formula & symmetry & method & volume per atom [Å3/atom] \\
\hline
MgGa2GeN4 & Pmn2_1 & r2SCAN+rVV10 & 11.5 \\